epitaxial SrF2 on a Si(111) substrate was studied in r2SCAN+rVV10 (remark: not checked against measurements), where its static ε_zz of the film (z along the normal) equals 6.89.